Calculated properties

| Crystal | Symmetry | Case | Functional | Remark | Result |
|---|---|---|---|---|---|
| CaRuIrGa2 | P4/nmm | - | r2SCAN meta-GGA | - | NN Ir–Ga separation 2.49 Å; NN Ru–Ga separation 2.53 Å; NN Ca–Ga separation 3.13 Å |
| Na3SiSe4 | P2_1/c | excess electron self-trapped as a small polaron | r2SCAN+rVV10 | - | self-trapping energy 1.06 eV; energy level below the conduction band minimum 1.97 eV; lattice deformation energy 0.91 eV; activation energy for hopping 0.49 eV |
| Sc5MgAg3 | P63/mcm | - | r2SCAN meta-GGA | - | net magnetization 0.046 T; Fermi-level spin polarization 31 % |
| Eu3TiO6 | Cmc2_1 | - | r2SCAN meta-GGA | - | ρλ along the worst axis 387 ×10⁻¹⁶ Ω m²; degree of transport spin polarisation 100 % |
| CrCo3Sb4 | P-3m1 | spins up-up-down | r2SCAN meta-GGA | - | density of states N(E) averaged over approximately E_F ± 0.4 eV 0.580 states/eV per atom; spin polarization near E_F 1.34 %; maximum local spin moment 3.106 μ_B |
| Na2TlFeF6 | R3 | - | r2SCAN+U | - | avg. Bader vol. (Na) 8.3 Å3; avg. Bader vol. (Tl) 29.2 Å3; avg. Bader vol. (Fe) 7.4 Å3; avg. Bader vol. (F) 16.1 Å3 |
| Cs3RhCl6 | C2/m | - | r2SCAN+rVV10 | - | bulk modulus B 20 GPa |
| KV3O8 | P21/m | - | r2SCAN meta-GGA | - | electron DOS effective mass 4.5 m_e; N_c at 300 K 2.4e+20 per cm³; CB1–CB2 separation 0.31 eV; effective mass of a hole (m*_h) 7.6 m_e; hole DOS mass m_dh 7.2 m_e; valence-band effective DOS at 300 K 4.8e+20 per cm³ |
| FePt6Au | P4/mmm | - | r2SCAN meta-GGA | - | 3d-projected local density of states at the Fermi level per eV per iron atom 0.33; 5d-projected local density of states at the Fermi level per eV per platinum atom 0.84; 5d-projected local density of states at the Fermi level per eV per gold atom 0.27 |
| ZrGaSi | Cmcm | - | r2SCAN meta-GGA | - | shear modulus 80.9 GPa; E-modulus 198 GPa; Poisson ratio 0.22; ρ_calc 6.00 g/cm³; K 116 GPa; universal anisotropy index A^U 0.57 |
| ZrTaSi2O7 | C2 | - | r2SCAN meta-GGA | - | ρ_calc 5.604 g/cm³; average nearest-neighbor distance 1.714 Å |
| FePd6Cu | P4/mmm | - | r2SCAN meta-GGA | - | ε′(633 nm) -16; dielectric loss factor ε″ at 633 nm wavelength 25 |
| Rb2PtC2 | P-3m1 | (21-30) facet | r2SCAN meta-GGA | - | surface energy γ 0.4 J m-2 |
| CsCl-type MnPd | - | Ag-on-Mn substitution, 25% Ag doping | HSE06 hybrid DFT | not the ground state | density of states N(E) averaged over approximately E_F ± 0.4 eV 0.270 states/eV per atom; spin polarization near E_F -11.96 %; net spin magnetic moment per cell 14.48 μ_B; maximum local spin moment 4.524 μ_B |
| C6H4CuN4O2 | P21/c | - | r2SCAN+rVV10 | - | shear modulus 8.0 GPa; E-modulus 21.4 GPa; Poisson ratio 0.34; ρ_calc 2.15 g/cm³; K 21.5 GPa; universal anisotropy index A^U 3.9 |
| Ba2Nd2Cu2Ti2O11 | P4/mmm | (101) facet, top layer a half layer of Nd, then CuO2 | r2SCAN meta-GGA | - | Δz of surface Nd (positive away from the slab center) -0.46 Å |
| Li2Dy2HfS6 | C2/m | - | HSE06 hybrid DFT | 4f levels left out | calculated min. direct gap 3.16 eV; calculated band gap including spin-orbit coupling 2.65 eV; calculated lowest direct bandgap including spin-orbit interaction 3.14 eV |
| Fe3Co4Ge | P4/mmm | - | PBEsol+SOC | - | density of states N(E) averaged over approximately E_F ± 0.2 eV 0.776 states/eV per atom; maximum local spin moment 2.809 μ_B; max. abs. orbital moment on a single atom 0.073 μ_B |
| Ag3Hg2Cl8 | C2/m | - | r2SCAN+rVV10 | - | NN Hg–Cl separation 2.46 Å; NN Ag–Cl separation 2.55 Å |
| Sc4Ru2PdCu | R-3m | - | r2SCAN meta-GGA | - | shear modulus 50.8 GPa; E-modulus 135 GPa; Poisson ratio 0.33; ρ_calc 6.86 g/cm³; K 132 GPa; universal anisotropy index A^U 0.10 |
| AuIrSe2 | R-3m | - | r2SCAN meta-GGA | has imaginary modes; without LO-TO splitting | maximum zone-center phonon frequency (no LO-TO splitting) 277 cm⁻¹ |
| LaYZn2Ge2 | P6_3/mmc | - | r2SCAN meta-GGA | - | electron–phonon mass-enhancement parameter λ 0.16; percentage of the electron-phonon coupling constant λ from the three lowest branches 9 %; critical temperature for superconductivity 0.00 K; anisotropic T_c 0.00 K; renormalized Sommerfeld coefficient γ_0(1 + λ_ep) 2.7 mJ/(K² mol of formula units); total DOS at the Fermi level (both spins) 0.17 per eV per atom |
| ScTlGeF6 | P312 | - | HSE06 hybrid DFT | - | calculated band gap 5.5 eV |
| Sc6As2P3S | C2/m | - | r2SCAN meta-GGA | - | unscreened free-carrier plasma energy ħω_p 3.48 eV; smallest principal value of unscreened ħω_p 3.40 eV; first (lowest) plasmon energy 17.95 eV; solar absorptance of an opaque sample 61 %; daylight transmission at 10 nm thickness 35 %; width of the hyperbolic frequency range 0.00 eV |
| CaTi2O4-type magnesium chromite | - | - | r2SCAN+U | - | rms vibrational amplitude of magnesium along a single axis at T = 0 K 0.056 Å; rms vibrational amplitude of chromium along a single axis at T = 0 K 0.035 Å; rms vibrational amplitude of oxygen along a single axis at T = 0 K 0.051 Å |
| Ti5GaSi2 | I4/mcm | neutral vacancy on the Ti sublattice (14-fold site), 32-site supercell | HSE06 hybrid DFT | - | density of states N(E) averaged over approximately E_F ± 0.4 eV 0.697 states/eV per atom |
| Ba2MgSn6 | P-3m1 | - | r2SCAN meta-GGA | - | reflectivity at 450 nm 58 %; reflectivity at 550 nm 60 %; reflectivity at 633 nm 59 %; reflectivity at 650 nm 59 % |
| Ba2SrIn | P4mm | - | r2SCAN meta-GGA | - | d ln M/d ln V -0.03; K 14.5 GPa |
| FeCuZn6 | P4/mmm | - | r2SCAN meta-GGA | - | bulk modulus B 116 GPa |
| CsAmSe2 | P63/mmc | - | r2SCAN+rVV10 | - | magnetic moment 1.5 Bohr magnetons per atom |
| C2H8CaO6P2 | C2/c | - | r2SCAN+rVV10 | - | layer thickness z_max − z_min from atomic coordinates 8.57 Å; monolayer strain on release from the crystal 0.0 %; bulk interlayer spacing 9.45 Å; closest interlayer contact distance 2.30 Å |
| Y3Mg3CuAuZn | P-6 | - | r2SCAN meta-GGA | - | σ_abs/V for a small spherical nanoparticle in water at λ = 400–700 nm 24 μm²/μm³; σ_abs/V for a small spherical nanoparticle in water at λ = 700–1350 nm 5.3 μm²/μm³ |